DFT results

| Compound | Space group | System | Theory | r2SCAN wavenumber of the lowest Γ-point optical phonon (negative when imaginary) [1/cm] | r2SCAN wavenumber of the highest optical mode at Γ excluding the non-analytical term [1/cm] | min. cell-doubling phonon freq. (r2SCAN, imaginary as negative) [1/cm] | r2SCAN imaginary soft-mode frequency (most negative value, 0 if none) [1/cm] | Highest r2SCAN phonon frequency [1/cm] | r2SCAN phonon frequency averaged over all modes [1/cm] |
|---|---|---|---|---|---|---|---|---|---|
| rock-salt ScAs | Fm-3m | at: L | r2SCAN, harmonic | 234 | 234 | 112 | 0 | 294 | 187 |